DFT results

Compound  Symmetry  Method  Unit-cell volume [Å³]  Number of atoms in the cell  Volume per atom [Å³]
orthorhombic Al2PtCu  #65  MACE-MPA-0 (machine-learned potential)  111.3  8  13.91